DFT results

formula	symmetry	functional	remark	result
hexagonal Mo2FeRu2Si	P-6m2	r²SCAN	-	volume of the unit cell (6 atoms) 84.00 Å³
trigonal Cu3In2ScO6	P-3m1	PBEsol+U	-	cell volume 159.2 Å³; number of formula units Z 1
KNbWO6	Ima2	r2SCAN+rVV10	-	conventional cell volume 562.3 Å³; number of atoms in the cell 36
Zr4GaGe3	Pm	r²SCAN	-	unit cell volume 151.0 Å³; number of atoms in the cell 8
trigonal ordered LiBa0.5Ca0.5As	P-3m1	HSE06	-	unit cell volume (6 atoms) 141.4 Å³
monoclinic FePaAsO5	C2/c	r2SCAN+U	-	volume of the unit cell 512.6 Å³; number of atoms in the cell 32
tetragonal SnOS	P4/nmm	r2SCAN+rVV10	-	volume of the unit cell (6 atoms) 94.51 Å³; volume per atom 15.75 Å³
cubic Ta12Ga3Ge	Fm-3	GGA-PBE	-	conventional cell volume 1119 Å³; number of atoms in the cell 64
monoclinic AlBr3	P21/c	SCAN	-	volume of the conventional unit cell (16 atoms) 548.0 Å³
tetragonal Sr2AlSbO6	I4/m	vdW-DF-cx	-	unit-cell volume (20 atoms) 236.5 Å³
monoclinic Sc2Cr2CSi2	C2/m	SevenNet-l3i5 (machine-learned potential)	doubtful: it relaxed to a cell whose proportions differ from the given one's by over 8%	unit cell volume (14 atoms) 196.6 Å³
orthorhombic Li2NH	Cmcm	r2SCAN+rVV10	-	volume of the conventional unit cell 121.4 Å³; number of atoms in the cell 16
monoclinic ordered Zn0.6Cd0.4S0.4Te0.6	Cm	PET-OMAD-S+D3(BJ) (machine-learned potential)	-	conventional cell volume 510.0 Å³; number of atoms in the cell 20
orthorhombic InCuSb2	Cmmm	TM	-	cell volume (8 atoms) 190.1 Å³
trigonal Ga2AlAs3	P3m1	GGA-PBE	-	unit cell volume (Z = 1) 142.2 Å³
LiSe8	C2	r²SCAN	-	unit cell volume (Z = 2) 510.6 Å³
rhombohedral PtAu	R-3m	r²SCAN	-	cell volume (hexagonal axes) 195.8 Å³; number of formula units Z 6; volume per atom 16.32 Å³
monoclinic CsVOBr4	C2	GGA-PBEsol	-	cell volume (14 atoms) 428.7 Å³
tetragonal Na2Li2OI2	I4/mmm	GGA-PBEsol	-	unit cell volume (Z = 2) 303.1 Å³; volume per atom 21.65 Å³
tetragonal CuBe2GaTe4	I-42m	r²SCAN	-	cell volume 399.0 Å³; number of formula units Z 2
trigonal Mo3S5Te	P3m1	vdW-DF3-opt1	-	cell volume (Z = 1) 167.2 Å³; volume per atom 18.58 Å³
orthorhombic AlGa3C2O2	Fmm2	SevenNet-l3i5 (machine-learned potential)	-	cell volume V 392.7 Å³; number of formula units Z 4; volume per atom 12.27 Å³
YHf2NbO8	P1	r²SCAN	-	cell volume 141.7 Å³; number of atoms in the cell 12
cubic ordered ZnTe0.25Se0.75	P-43m	Stillinger-Weber (force field)	-	unit-cell volume (8 atoms) 194.4 Å³